{"formula": "WSeBr", "sg": "F-43m", "xc": "HSE06+D3", "cell volume [Å³]": 997.4, "number of formula units Z": 16}
{"formula": "Al6SbAs5", "sg": "R3", "xc": "MACE-MPA-0 (machine-learned potential)", "cell volume (hexagonal axes, Z = 3) [Å³]": 875.8}
{"formula": "Li2Si3O7", "sg": "Pbcm", "xc": "PET-OMat-S (machine-learned potential)", "cell volume [Å³]": 592.8, "number of atoms in the cell": 48}
{"formula": "magnesium metasilicate", "sg": "P-1", "xc": "r²SCAN", "cell volume [Å³]": 325.8, "number of atoms in the cell": 30, "volume per atom [Å³]": 10.86}
{"formula": "Sr3GeO5", "sg": "P4/ncc", "xc": "r²SCAN", "cell volume [Å³]": 556.2, "number of formula units Z": 4}
{"formula": "Ag-Au-Sn-Bi compound Ag4AuSnBi2", "sg": "P-4m2", "xc": "r²SCAN", "cell volume [Å³]": 173.9, "number of atoms in the cell": 8, "volume per atom [Å³]": 21.73}
{"formula": "cesium tetrafluoroarsenate(III)", "sg": "P21", "xc": "r²SCAN", "cell volume (Z = 2) [Å³]": 250.7}
{"formula": "TlBiS2", "sg": "R-3m", "xc": "r²SCAN", "cell volume (hexagonal axes) [Å³]": 327.8, "number of atoms in the cell": 12}
{"formula": "SrAg2S2", "sg": "I41/amd", "xc": "SevenNet-0 (machine-learned potential)", "cell volume [Å³]": 492.3, "number of formula units Z": 4}
{"formula": "scandium indium oxide (Sc3InO)", "sg": "Pm-3m", "xc": "r2SCAN+rVV10", "cell volume (Z = 1) [Å³]": 86.35, "volume per atom [Å³]": 17.27}
{"formula": "gallium aluminum phosphide (Ga3Al4P7)", "sg": "R3m", "xc": "GGA-PBEsol", "cell volume (hexagonal axes, 42 atoms) [Å³]": 853.5, "volume per atom [Å³]": 20.32}
{"formula": "Fe-Ga compound Fe4Ga3", "sg": "I4/mmm", "xc": "HSE", "cell volume (Z = 2) [Å³]": 191.3, "volume per atom [Å³]": 13.66}
{"formula": "InCu3O2", "sg": "R-3m", "xc": "DFT-LDA", "cell volume (hexagonal axes) [Å³]": 266.3, "number of atoms in the cell": 18}
{"formula": "Ta-Ag-Au-Zn compound Ta3AgAu2Zn6", "sg": "Cmmm", "xc": "r²SCAN", "cell volume [Å³]": 376.0, "number of formula units Z": 2}
{"formula": "Tl2ZrTe3", "sg": "P21/m", "xc": "r2SCAN+rVV10", "cell volume [Å³]": 396.6, "number of formula units Z": 2}
{"formula": "GeSb2Se2Te2", "sg": "Imm2", "xc": "MACE-MPA-0 (machine-learned potential)", "cell volume [Å³]": 427.2, "number of formula units Z": 2}
{"formula": "rubidium lutetium oxide (RbLuO2)", "sg": "R-3m", "xc": "r2SCAN+rVV10", "cell volume (hexagonal axes) [Å³]": 192.1, "number of formula units Z": 3}
{"formula": "nickel platinum indium telluride (NiPt2InTe2)", "sg": "P63/mmc", "xc": "r²SCAN", "cell volume [Å³]": 240.4, "number of atoms in the cell": 12}
{"formula": "WRu", "sg": "Pmma", "xc": "PET-OMat-S (machine-learned potential)", "cell volume [Å³]": 60.05, "number of formula units Z": 2}
{"formula": "gallium molybdenum nitride (GaMo3N5)", "sg": "P-6m2", "xc": "r²SCAN", "cell volume [Å³]": 395.6, "number of atoms in the cell": 36}
{"formula": "CdGe2Br6", "sg": "C2/m", "xc": "r2SCAN+rVV10", "cell volume (Z = 2) [Å³]": 524.5}
{"formula": "hcp yttrium", "sg": "P63/mmc", "xc": "GGA-PBEsol", "cell volume (2 atoms) [Å³]": 62.63}
{"formula": "In5AlP4As2", "sg": "P3m1", "xc": "GFN1-xTB (tight binding)", "cell volume (12 atoms) [Å³]": 311.1}
{"formula": "Ca4Au2BiP", "sg": "P2/m", "xc": "HISS", "cell volume (Z = 1) [Å³]": 201.6, "volume per atom [Å³]": 25.20}
{"formula": "Nb4SiC2", "sg": "Cmcm", "xc": "r²SCAN", "cell volume [Å³]": 381.9, "number of atoms in the cell": 28}
{"formula": "calcium ruthenium iron phosphide (CaRuFeP2)", "sg": "I-4m2", "xc": "vdW-DF2", "cell volume [Å³]": 172.8, "number of formula units Z": 2, "volume per atom [Å³]": 17.28}
{"formula": "strontium nickel phosphide (SrNi4P2)", "sg": "P42/mnm", "xc": "r²SCAN", "cell volume [Å³]": 189.0, "number of formula units Z": 2}
{"formula": "In4Te3S3", "sg": "P1", "xc": "GGA-PBEsol", "cell volume [Å³]": 306.5, "number of formula units Z": 1}
{"formula": "Ti2Fe2Ir2AlGa", "sg": "P-4m2", "xc": "MACE-MPA-0 (machine-learned potential)", "cell volume (8 atoms) [Å³]": 108.3, "volume per atom [Å³]": 13.54}
{"formula": "AgIn5Se4S4", "sg": "P-42m", "xc": "r2SCAN+rVV10", "cell volume [Å³]": 375.9, "number of formula units Z": 1}
{"formula": "Y3GaPI", "sg": "P3m1", "xc": "r²SCAN", "cell volume (6 atoms) [Å³]": 159.9}
{"formula": "RuPd3Ge4", "sg": "Pm", "xc": "r²SCAN", "cell volume [Å³]": 125.6, "number of atoms in the cell": 8}